Calculated properties

Q: What does r²SCAN give for La$_2$Au$_3$Ga in Pmm2?
A: The imaginary part of the interband dielectric function at 3 eV is 6.4 and the imaginary part of the interband dielectric function at 5 eV is 7.1.